Simulation summary

formula  symmetry  case  method  core-level shift in the initial-state approximation [eV]
Y2VO5 (yttrium vanadium oxide)  C2/c  O 1s, reference: IrO2, in space group 136  r2SCAN  -0.85